{"compound": "CdAs2", "space_group": "I4_122", "system": "+1.6% biaxial strain in the (100) plane, other dimensions held", "method": "DFT-HSE06", "calculated energy gap [eV]": 0.8, "experiment": "unstrained CdAs2 (I4122): band gap 1.0 eV (approximate value, crystalline)"}
{"compound": "ZnIr3V2", "space_group": "P4/mmm", "system": "on the lattice of V2Au3Zn", "method": "DFT (LDA)", "calculated energy gap [eV]": 0.0}